r2SCAN with spin–orbit coupling predicts that orthorhombic FeCoB [Pnma, #62] has a MAE per unit volume of 0.30 MJ/m³, a magnetic anisotropy energy (MAE) of 0.026 meV per magnetic atom, an anisotropy field Ba of 0.50 T, a hardness parameter κ of 0.40, a theoretical (BH)_max of 405 kJ/m³ and a spin-only magnetisation of 1.52 T.
r2SCAN with spin–orbit coupling predicts that tetragonal BaFeGe3 [I4mm, #107] has a MAE per unit volume of -1.08 MJ/m³ and a magnetic anisotropy energy (MAE) of -0.72 meV per magnetic atom.
r2SCAN with spin–orbit coupling predicts that Ta2Cr3Mn [R-3m] has a MAE per unit volume of -7.08 MJ/m³ and a magnetic anisotropy energy (MAE) of -3.6 meV per magnetic atom.
r2SCAN with spin–orbit coupling gives V4MoMn [P4/mmm] a MAE per unit volume of -0.15 MJ/m³.